formula; symmetry; method; result
CaBeF4; P2_1/c, monoclinic; DFT-r2SCAN; conventional cell volume (Z = 4) 269.8 Å³
MgHf2In; P4/mmm, tetragonal; DFT-r2SCAN; "conventional cell volume 84.92 Å³; number of atoms in the cell 4; volume per atom 21.23 Å³"
Hf3HgN; Pm-3m; DFT-r2SCAN; "conventional cell volume (5 atoms) 86.45 Å³; volume per atom 17.29 Å³"
ScZnAlO4; R3m; DFT-PBE; "conventional cell volume (hexagonal axes, 21 atoms) 233.8 Å³; volume per atom 11.13 Å³"